Q: What does DFT-r2SCAN give for an electron trapped by its own lattice distortion in lanthanum dititanate (La2Ti2O7) (P2_1)?
A: The stabilisation energy of the self-trapped state is 0.32 eV, the energy level below the conduction band minimum is 1.01 eV, the distortion energy E_dist is 0.69 eV and the hopping barrier is 0.15 eV.

Task: estimate the r2SCAN+rVV10 result for an electron trapped by its own lattice distortion in Cd(CH4N2S)2(SCN)2·2H2O (P-1).
Answer: stabilisation energy of the self-trapped state 0.56 eV, energy level below the conduction band minimum 1.51 eV and distortion energy E_dist 0.95 eV

Task: estimate the DFT-r2SCAN result for a self-trapped hole polaron in SrSn(PO4)2 (C2/c).
Answer: stabilisation energy of the self-trapped state 0.99 eV, energy level above the valence band maximum 2.43 eV, distortion energy E_dist 1.44 eV and hopping barrier 0.34 eV

Q: What does r2SCAN+rVV10 give for an electron trapped by its own lattice distortion in stannic iodate (Sn(IO3)4) (P-1)?
A: The stabilisation energy of the self-trapped state is 0.72 eV, the energy level below the conduction band minimum is 2.74 eV, the distortion energy E_dist is 2.02 eV and the hopping barrier is 0.72 eV.

Task: estimate the DFT-r2SCAN result for an electron trapped by its own lattice distortion in BeZnGe2As4 (I-4) (remark: no self-trapped carrier was found).
Answer: stabilisation energy of the self-trapped state 0.00 eV

Task: estimate the DFT-r2SCAN result for a self-trapped hole in kesterite Ag2ZnGeS4 (I-4) (remark: no self-trapped carrier was found).
Answer: stabilisation energy of the self-trapped state 0.00 eV

Q: What does DFT-r2SCAN give for a self-trapped hole polaron in Cu2HgGeSeS3 (Cm) (remark: no self-trapped carrier was found)?
A: The stabilisation energy of the self-trapped state is 0.00 eV.

Task: estimate the DFT-r2SCAN result for an electron trapped by its own lattice distortion in SrCuInS3 (P2_1/m) (remark: no self-trapped carrier was found).
Answer: stabilisation energy of the self-trapped state 0.00 eV

Task: estimate the r2SCAN+rVV10 result for a self-trapped hole polaron in SrCaMgSbAs (Cmc2_1) (remark: no self-trapped carrier was found).
Answer: stabilisation energy of the self-trapped state 0.00 eV

Task: estimate the r2SCAN+rVV10 result for an electron trapped by its own lattice distortion in Rb2(OH)Br (P2_1/m) (remark: no self-trapped carrier was found).
Answer: stabilisation energy of the self-trapped state 0.00 eV

Task: estimate the DFT-r2SCAN result for a self-trapped hole in FeSbSe (P21/c) (remark: no self-trapped carrier was found).
Answer: stabilisation energy of the self-trapped state 0.00 eV

Q: What does DFT-r2SCAN give for a self-trapped hole in GaAlO3 (Pna21)?
A: The stabilisation energy of the self-trapped state is 1.29 eV, the energy level above the valence band maximum is 2.80 eV, the distortion energy E_dist is 1.51 eV and the hopping barrier is 0.44 eV.

Q: What does DFT-r2SCAN give for a self-trapped hole polaron in BaSrAg2Te2F2 (P4mm) (remark: no self-trapped carrier was found)?
A: The stabilisation energy of the self-trapped state is 0.00 eV.